C3GaLi2 in P-3m1, no. 164; r2SCAN+rVV10; cell volume V (Z = 2): 136.0 Å³
Cl6FeMn2 in P42/mnm, no. 136; r2SCAN+U; cell volume V: 404.5 Å³; number of atoms in the cell: 18; volume per atom: 22.47 Å³